Computed values

At the GGA-PBEsol level, rhodium nickel antimonide (Rh2NiSb) (I4/mmm) shows a min. optical phonon freq. at Γ (imag. as negative) of 114.0 cm-1.
At the EAM (force field) level, intermetallic Fe5Pt4Co (P4/mmm) shows a min. optical phonon freq. at Γ (imag. as negative) of 44.10 cm-1.
At the HSE06 level, Ta5Pt (Cmmm) shows a min. optical phonon freq. at Γ (imag. as negative) of 81.45 cm-1.
According to GGA-PBEsol, Mg3PBr3 (Pm-3m) has a min. optical phonon freq. at Γ (imag. as negative) of 56.41 cm-1, a mean high-frequency relative permittivity of 5.555, a n_avg (long-wavelength limit, mean over directions) of 2.357 and an optical birefringence (extraordinary minus ordinary) of 0.000.
At the PET-MAD-S 1.6 (machine-learned potential) level, intermetallic MgLaY (Cmcm) shows a min. optical phonon freq. at Γ (imag. as negative) of 57.66 cm-1.
According to HSE06, intermetallic TiPdAuIn (F-43m) has a min. optical phonon freq. at Γ (imag. as negative) of 83.54 cm-1.
At the GGA-PBEsol level, ordered Sc0.4In0.2Al0.4N (C2/m) shows a min. optical phonon freq. at Γ (imag. as negative) of 160.7 cm-1, a mean high-frequency relative permittivity of 7.871, a κl,avg (300 K) of 7.637 W/m-K, a Tr(κL)/3 at room temperature with zero isotopic mass variance of 7.640 W/m-K and a n_avg (long-wavelength limit, mean over directions) of 2.805.
According to r²SCAN, CdIn2GeSbAs3 (Cm) has a min. optical phonon freq. at Γ (imag. as negative) of 45.42 cm-1.
At the PET-OMAD-S+D3(BJ) (machine-learned potential) level, InGa6N7 (R3m) shows a min. optical phonon freq. at Γ (imag. as negative) of 52.84 cm-1.
At the HSE06 level, CdZn5S4Te2 (Cm) shows a min. optical phonon freq. at Γ (imag. as negative) of 45.49 cm-1.
At the HSE06 level, magnesium gallium aluminum oxide (MgGaAlO4) (Imma) shows a min. optical phonon freq. at Γ (imag. as negative) of 160.5 cm-1.
At the GGA-PBEsol level, cadmium indium sulfide (I-42m) (constrained to the CdIn2Se4 lattice) shows a min. optical phonon freq. at Γ (imag. as negative) of 68.01 cm-1.
At the HSE06 level, CuAgZnSiSTe3 (P1) shows a min. optical phonon freq. at Γ (imag. as negative) of 47.47 cm-1.
At the PET-OMat-S (machine-learned potential) level, SrRuGe3 (I4mm) shows a min. optical phonon freq. at Γ (imag. as negative) of 92.43 cm-1.
At the r²SCAN level, ordered Ga0.4Al0.6Bi (I-4m2) (constrained to the Ga2Al3Sb5 lattice) shows a min. optical phonon freq. at Γ (imag. as negative) of 27.21 cm-1.
According to HSE12s, Ti2Ag (I4/mmm) has a min. optical phonon freq. at Γ (imag. as negative) of 128.8 cm-1.